Simulation summary

According to TPSS, Ca3Y (Cmmm) (at 2 GPa) has a DOS within ~0.2 eV of EF of 1.766 states/eV per atom and a mean Fermi speed of 1.601 10⁵ m/s.